DFT results

formula, symmetry, system, method, result
Pa4NpO10 (protactinium neptunium oxide), R-3m, -, r²SCAN, Pa–O nearest-neighbor distance 2.20 Å; Np–O nearest-neighbor distance 2.42 Å
Li2O, Pnma, electrons, HSE06 with spin–orbit coupling, thermoelectric power (TEP) at 900 K with doping of 1e+18 per cubic centimetre -606 μV/K; thermoelectric power (TEP) at 900 K with doping of 1e+19 per cubic centimetre -409 μV/K; thermoelectric power (TEP) at 900 K with doping of 1e+20 per cubic centimetre -218 μV/K; thermoelectric power (TEP) at 900 K with doping of 1e+21 per cubic centimetre -73 μV/K
BaPd2SnSb, P4/nmm, -, r²SCAN, wavelength of the reflectance dip 470 nm; R_min at the reflectivity dip 21 %
Y-Ni-Cu compound YNiCu2, R3m, -, r²SCAN, L* 82; a* coordinate in CIELAB color space 4; b* coordinate in CIELAB colour space 2; C* (CIELAB color) 4